{"formula": "CsIF2", "sg": "R-3m, rhombohedral", "xc": "SevenNet-0 (machine-learned potential)", "conventional cell volume (hexagonal axes, Z = 3) [Å³]": 337.2, "volume per atom [Å³]": 28.10}